SbAsTe3 (space group C2/m, no. 12)
functional: PET-OMAD-S (machine-learned potential)
remark: doubtful: it includes the strain energy of another functional's geometry
formation energy: -0.05 eV per atom

BiMg2MnO6 (bismuth magnesium manganese oxide) (space group Cmcm, no. 63)
functional: HSE06 hybrid DFT
computed least direct gap: 3.53 eV
computed band gap with spin-orbit coupling: 3.51 eV

AuAlF6 (space group R-3)
functional: HSE06 hybrid DFT
remark: doubtful: a missing or small moment may come from starting with too little spin, or none
lowest optical phonon at the zone centre (negative if imaginary): -2784 cm⁻¹

Gd4Zr3O12 (gadolinium zirconium oxide) (space group P-1, no. 2), at 300 K
functional: r2SCAN meta-GGA
lattice thermal conductivity: 6.0 W/(m K)
isotopically pure lattice thermal conductivity: 6.0 W/(m K)
lattice thermal conductivity in 100 nm grains: 3.7 W/(m K)
lattice thermal diffusivity: 2.5 mm²/s
isochoric heat capacity: 2.42 MJ/(m³ K)
heat capacity weighted anharmonic linewidth percent of frequency: 2.1

Ca2MgMoO6 (space group P21/c)
functional: HSE06 hybrid DFT
computed least direct gap: 4.02 eV
computed band gap with spin-orbit coupling: 3.93 eV

Na4CaFe4(PO4)6 (space group C2, no. 5)
functional: r2SCAN+U
magnetic moment: 0.00 μB per atom

Al0.3125Ga0.6875As0.9375P0.0625/Ge interface on a (110) Ge substrate
functional: HSE06 with spin–orbit coupling
remark: this method failed a lab check: barrier for electrons
electron barrier from the first layer into the second: -0.244 eV

Ni2N (dinickel nitride) (space group Pbcn, no. 60)
functional: DFT (PBEsol)
computed band gap: 0.00 eV

La-Pd-Ag compound La2Pd9Ag (space group P4/mmm, no. 123)
functional: r2SCAN meta-GGA
field gradient Vzz (La): -0.64 ×10²¹ V/m²
field gradient's asymmetry (La): 0.00
quadrupole coupling size (La): 3.17 MHz
highest NQR line (La): 0.680 MHz
field gradient Vzz (Ag): -0.13 ×10²¹ V/m²
field gradient's asymmetry (Ag): 0.00

MgAsS3 (space group C2/m, no. 12), at 600 K
functional: r2SCAN+rVV10
median speed (heat carriers along the worst direction): 1.8 km/s
median lifetime (heat carriers along the worst direction): 24 ps

MnWO4 (manganese tungstate) (space group P2/c, no. 13), at 600 K
functional: r2SCAN+U
cubic forces at classical thermal displacements percent of harmonic: 21
four phonon percent of heat carrying phonons scattering: 10
tunnelling percent of conductivity: 16

MnUO4 (manganese uranate) (space group Imma, no. 74)
functional: r2SCAN+U
field gradient Vzz (Mn): -4.44 ×10²¹ V/m²
field gradient's asymmetry (Mn): 0.77
quadrupole coupling size (Mn): 35.4 MHz
highest NQR line (Mn): 9.73 MHz

chalcopyrite ZnGeSb2 (space group I-42d), holes
functional: HSE06 with spin–orbit coupling
highest power factor over relaxation time (with a coefficient of at least 100 microvolt per K, 300 K): 4.0 ×10¹⁰ W/(m K² s)
highest power factor over relaxation time (with a coefficient of at least 100 microvolt per K, 600 K): 12 ×10¹⁰ W/(m K² s)
highest power factor over relaxation time (with a coefficient of at least 100 microvolt per K, 900 K): 30 ×10¹⁰ W/(m K² s)

Sr5In2Al3Sn (space group P-6m2)
functional: r2SCAN meta-GGA
shear modulus: 21.4 GPa
Young's modulus: 54.0 GPa
Poisson ratio: 0.26
density: 4.36 g/cm³
hydrostatic bulk modulus: 37.5 GPa
universal anisotropy index: 0.00

InTe (indium monotelluride) (space group P-6m2, no. 187)
functional: r2SCAN+rVV10 and r2SCAN
electron Frohlich coupling: 0.193
electron polaron binding: 3.8 meV
electron polaron mass: 0.10 m_e
hole Frohlich coupling: 0.367
hole polaron binding: 7.4 meV
hole polaron mass: 0.21 m_e

CaNpCl6 (calcium neptunium chloride) (space group C2/m, no. 12)
functional: r2SCAN+rVV10
hole mass (at 4° from [101]): 40 m_e
hole mass (along b): 46 m_e